PbMnBr₆ (#162) was studied in r2SCAN+U+rVV10, where its electron effective mass equals 5.40 m_0.
MnFe₃ (#139) was studied in r2SCAN meta-GGA, where its unscreened Drude plasma frequency ħω_p equals 4.66 eV, its lowest-energy plasmon equals 8.82 eV, its −ε1/ε2 at 633 nm equals 0.02, its solar absorptance αs (opaque) equals 39 %, its daylight transmittance of a 10 nm film equals 32 % and its hyperbolic bandwidth equals 0.00 eV.
Holes in La6MgGe2S14 (P3) was studied in HSE06 + SOC, where its (PF/τ)_max (300 K) equals 4.3 ×10¹⁰ W/(m K² s), its (PF/τ)_max (600 K) equals 11 ×10¹⁰ W/(m K² s) and its (PF/τ)_max (900 K) equals 15 ×10¹⁰ W/(m K² s).
a (110)-oriented LiCu₂Si surface (#225) was studied in r2SCAN meta-GGA, where its γ_surf equals 1.13 J m-2.